Simulation summary

Ba2V2Ni2AsP3 (C2, monoclinic) by PET-OMat-S (machine-learned potential) -> volume of the conventional unit cell (20 atoms) 400.7 Å³